First-principles data

orthorhombic Ba2HfOS3 (Pnma, #62) was studied in DFT-r2SCAN, where its cell volume (28 atoms) equals 816.5 Å³. TaIr (Cmcm) was studied in DFT (LDA), where its conventional cell volume (8 atoms) equals 126.2 Å³. Within DFT-PBEsol, Na2SnSeTe (P21/m) is found to have a conventional cell volume (10 atoms) of 319.1 Å³. orthorhombic Zr2MgIn (Cmmm, #65) was studied in revTPSS, where its unit cell volume equals 171.8 Å³ and its number of formula units Z equals 2. monoclinic zinc pyroarsenate (Zn2As2O7) (C2/m, #12) was studied in DFT-PBE, where its unit cell volume (22 atoms) equals 275.0 Å³. Within rev-vdW-DF2, rhombohedral InSbTe3 (R3m, #160) is found to have a volume of the conventional unit cell (hexagonal axes, 15 atoms) of 527.2 Å³. LaAg2InO4 (P-3m1) was studied in DFT-r2SCAN, where its unit-cell volume (Z = 1) equals 137.7 Å³ and its volume per atom equals 17.21 Å³. Within DFT-r2SCAN, monoclinic Ca2AgZn3 (Cm, #8) is found to have a unit cell volume of 254.0 Å³ and a number of formula units Z of 2. Sr2La2O5 (Cmce) was studied in MACE-MPA-0 (machine-learned potential), where its unit-cell volume equals 582.2 Å³ and its number of formula units Z equals 4. hexagonal Mg3RuPd2In3 (P-62m, #189) was studied in PET-OMat-S (machine-learned potential), where its volume of the conventional unit cell (Z = 1) equals 171.2 Å³ and its volume per atom equals 19.02 Å³. Within r²SCAN+rVV10, monoclinic Rb2Ag2SrBr6 (C2/m, #12) is found to have a volume of the unit cell (22 atoms) of 776.2 Å³ and a volume per atom of 35.28 Å³. Ti6MoNi (I4/mmm) was studied in PET-OMat-S (machine-learned potential), where its unit cell volume (Z = 2) equals 254.9 Å³.